Simulation summary

| Crystal | Space group | Functional | Result |
|---|---|---|---|
| body-centered cubic Mg | - | MEAM (force field) | unit-cell volume (2 atoms) 45.66 Å³ |
| orthorhombic CaBr₂ | - | DFT (PBEsol) | unit-cell volume (6 atoms) 190.9 Å³ |
| Co₂ScO₆ | P3̄1m | PET-OMat-S (machine-learned potential) | unit-cell volume (Z = 1) 91.09 Å³; volume per atom 10.12 Å³ |
| MgBe₁₅S₁₆ | I4̄3m | DFT (r2SCAN) | unit-cell volume (64 atoms) 954.2 Å³ |
| Mg₄Cd₄Zn₇GeSe₁₆ | P1 | HSEsol | unit-cell volume 790.1 Å³; number of formula units Z 1 |
| Ti₃Ge | Pm3̄n | DFT (PBE) | unit-cell volume (8 atoms) 128.9 Å³ |
| Hf₂GaBi₃ | P4̄m2 | AM05 | unit-cell volume (6 atoms) 140.6 Å³; volume per atom 23.43 Å³ |
| Rh₂PtBi₂Sb | P6₃/mmc | r2SCAN+rVV10 | unit-cell volume 249.0 Å³; number of atoms in the cell 12 |
| MgZr₃Au₂NiAl₂ | Amm2 | DFT (PBEsol) | unit-cell volume (18 atoms) 319.9 Å³; volume per atom 17.77 Å³ |
| Sr₂Sn | Fm3̄m | WC | unit-cell volume 497.9 Å³; number of formula units Z 4 |
| Te₃Cl₂ | P2₁/c | SevenNet-l3i5+D3(BJ) (machine-learned potential) | unit-cell volume 594.1 Å³; number of formula units Z 4 |
| ZrNbMo₂ | P2/m | DFT (r2SCAN) | unit-cell volume 70.19 Å³; number of formula units Z 1 |
| MgGe₂Se₅ | C222₁ | r2SCAN+rVV10 | unit-cell volume 4011 Å³; number of formula units Z 20 |
| LiAgCuPS₄ | Aem2 | DFT (r2SCAN) | unit-cell volume 620.0 Å³; number of atoms in the cell 32 |
| SrPbHfTiO₆ | Pmmm | DFT (PBE) | unit-cell volume (10 atoms) 133.1 Å³ |
| TiFePd3Ni3 | P-4m2 | DFT (PBEsol) | unit-cell volume (8 atoms) 101.3 Å³; volume per atom 12.66 Å³ |
| SeSi3O8 | C2 | DFT (PBE) | unit-cell volume (24 atoms) 357.8 Å³; volume per atom 14.91 Å³ |
| Zr2TaAu2 | I4/mmm | PET-MAD-S 1.6 (machine-learned potential) | unit-cell volume (Z = 2) 194.5 Å³ |
| FeCo₂Ni | P6̄m2 | SevenNet-l3i5 (machine-learned potential) | unit-cell volume 42.69 Å³; number of formula units Z 1; volume per atom 10.67 Å³ |
| Ti₂CoAl₃ | P4/mmm | DFT (PBEsol) | unit-cell volume 85.50 Å³; number of formula units Z 1 |
| Sc₃PdSn₂ | P4/mmm | DFT (PBEsol) | unit-cell volume (Z = 1) 122.8 Å³; volume per atom 20.47 Å³ |
| In₅PAs₄ | R3m | DFT (PBEsol) | unit-cell volume (hexagonal axes) 828.6 Å³; number of formula units Z 3 |
| AuCu₂Ag | P4/mmm | OFR2 | unit-cell volume 56.64 Å³; number of formula units Z 1; volume per atom 14.16 Å³ |
| MgZnSi₂O₆ | R3 | DFT (PBE) | unit-cell volume (hexagonal axes) 272.0 Å³; number of atoms in the cell 30 |